At the PET-OMAD-S (machine-learned potential) level, Ba2AuAg3Pb4 (P-4m2) shows a cell volume (Z = 1) of 278.3 Å³.